First-principles data

According to PBEsol+DMFT, Co2CrGe [P4/mmm] (under biaxial strain of -1.6% in the (110) plane) has a largest long-lived d-shell local moment in the paramagnetic state of 2.883 μB and a largest instantaneous d-shell moment m_inst of 3.271 μB.